{"formula": "RhTi2", "sg": "I4/mmm", "xc": "HSE06", "unit-cell volume (6 atoms) [Å³]": 90.36, "volume per atom [Å³]": 15.06}
{"formula": "Cr12MnBa17S36", "sg": "P1", "xc": "HSE06", "conventional cell volume [Å³]": 1566, "number of formula units Z": 1, "volume per atom [Å³]": 23.72}
{"formula": "Pt4SiP", "sg": "R-3m", "xc": "optB88-vdW", "cell volume V (hexagonal axes, Z = 3) [Å³]": 288.2}
{"formula": "Co6FeHf2", "sg": "C2/m", "xc": "r2SCAN", "volume of the unit cell [Å³]": 232.3, "number of atoms in the cell": 18, "volume per atom [Å³]": 12.91}
{"formula": "Re3S5Te", "sg": "Cm", "xc": "r²SCAN+D3(BJ)", "cell volume (Z = 2) [Å³]": 339.2}
{"formula": "Al7Cu2Pt5", "sg": "Cmmm", "xc": "r2SCAN", "unit-cell volume (Z = 2) [Å³]": 391.5}
{"formula": "CuPtSr2Sb2", "sg": "P-6m2", "xc": "r²SCAN+rVV10", "volume of the unit cell (6 atoms) [Å³]": 158.2, "volume per atom [Å³]": 26.37}
{"formula": "14H-SiC", "sg": "P3m1", "xc": "PET-MAD-S 1.6 (machine-learned potential)", "unit cell volume [Å³]": 289.8, "number of formula units Z": 14, "volume per atom [Å³]": 10.35}
{"formula": "BC8 carbon", "xc": "r2SCAN", "cell volume [Å³]": 89.47, "number of atoms in the cell": 16}
{"formula": "Li2TlICl2", "sg": "I-42m", "xc": "PBEsol", "cell volume V [Å³]": 622.0, "number of formula units Z": 4}
{"formula": "high-temperature hexagonal CsCuCl3", "sg": "P63/mmc", "xc": "PET-OMat-S (machine-learned potential)", "volume of the conventional unit cell [Å³]": 279.5, "number of formula units Z": 2}
{"formula": "MgRbCs2H5", "sg": "Immm", "xc": "r2SCAN", "conventional cell volume (18 atoms) [Å³]": 378.7}